First-principles data

bilayer with MoSeS on top of HgI2 by r2SCAN+rVV10 -> binding energy E_b 11.4 meV/Å², interlayer spacing 3.53 Å, potential step due to the interface dipole 0.0319 eV
bilayer with MoSe2 on top of WSSe by r2SCAN+rVV10 -> binding energy E_b 17.6 meV/Å², interlayer spacing 3.54 Å, potential step due to the interface dipole 0.0300 eV
bilayer with MoTe2 on top of ZnPS3 by r2SCAN+rVV10 -> binding energy E_b 15.3 meV/Å², interlayer spacing 3.69 Å
bilayer with PtTe2 on top of MoS2 by r2SCAN+rVV10 -> binding energy E_b 16.1 meV/Å², interlayer spacing 3.55 Å, potential step due to the interface dipole -0.0961 eV
bilayer with Sb2Te3 on top of GeH by r2SCAN+rVV10 -> binding energy E_b 9.07 meV/Å², interlayer spacing 2.78 Å, potential step due to the interface dipole -0.00168 eV
bilayer with GaS on top of PbBi2Te4 by r2SCAN+rVV10 -> binding energy E_b 12.85 meV/Å², interlayer spacing 3.554 Å
bilayer with BiITe on top of Mo0.75W0.25Te2 by r2SCAN+rVV10 -> binding energy E_b 14.1 meV/Å², interlayer spacing 3.78 Å, potential step due to the interface dipole 0.0302 eV
bilayer with TiNBr on top of In2Se3-tet by r2SCAN+rVV10 (remark: unreliable, as it has next to no gap) -> binding energy E_b 11.0 meV/Å², interlayer spacing 3.50 Å, potential step due to the interface dipole 0.280 eV
bilayer with ZrS2 on top of WSSe by r2SCAN+rVV10 -> binding energy E_b 15.8 meV/Å², interlayer spacing 3.42 Å, potential step due to the interface dipole 0.122 eV
bilayer with SnSe2 on top of BiI3 by r2SCAN+rVV10 -> binding energy E_b 10.2 meV/Å², interlayer spacing 3.65 Å, potential step due to the interface dipole 0.0408 eV